Calculated properties

Q: What does r2SCAN+rVV10 give for a HfS2(0001) (P-3m1)/SnSb2Te4(0001) (R-3m) stack?
A: The interfacial work of separation is 0.23 J/m2, the shortest interfacial contact distance is 3.57 angstrom and the interface dipole potential step ΔV is 0.26 eV.

Task: estimate the DFT-r2SCAN result for ReSi18N30H11 [P1].
Answer: atomic volume 10.1 Å^3/atom

Q: What does DFT-r2SCAN give for Cu2O3 [C2/m]?
A: The atomic volume is 9.9 Å^3/atom.

Task: estimate the DFT-HSE06 result for Fe on Sn's site in MgBeSn2P4 [I-4] (site 2b at 0 0 0.5).
Answer: (1+/0) defect level above the top of the valence band 0.07 eV, (1+/0) defect level below the bottom of the conduction band 1.81 eV, (0/1-) defect level above the top of the valence band 0.46 eV, (0/1-) defect level below the bottom of the conduction band 1.42 eV, (1-/2-) defect level above the top of the valence band 1.45 eV and (1-/2-) defect level below the bottom of the conduction band 0.43 eV

Q: What does DFT-r2SCAN give for Ga2ZnTi9 [P4/mmm]?
A: The ρ × λ (worst axis) is 17.9 ×10⁻¹⁶ Ω m².

Q: What does DFT-PBEsol give for Ta2Ti2C3 [C2/m] (remark: without LO-TO splitting)?
A: The maximum zone-center phonon frequency (no LO-TO splitting) is 717 cm^-1.

Q: What does r2SCAN+rVV10 give for ZnHgI2 [Cmme]?
A: The shortest Zn–I distance is 2.62 angstrom and the shortest Hg–I distance is 3.76 angstrom.

Task: estimate the DFT-r2SCAN result for La3NS3 [Pnma].
Answer: conduction-band Fröhlich electron–phonon coupling constant 1.57, stabilisation energy of the electron polaron 65 meV, effective mass of the electron polaron 0.83 m_e and mean energy of the longitudinal polar phonons 41 meV